Calculated properties

With r2SCAN, we obtain for Al3Ag8La3 in C2/m, no. 12 an absorption of a small sphere in water (400 to 700 nm) of 24 μm²/μm³ and an absorption of a small sphere in water (700 to 1350 nm) of 5.4 μm²/μm³.
Calculations on NaAg3Cl6 in Cmmm with r2SCAN+rVV10 yield an absorption of a small sphere in water (400 to 700 nm) of 15 μm²/μm³ and an absorption of a small sphere in water (700 to 1350 nm) of 18 μm²/μm³.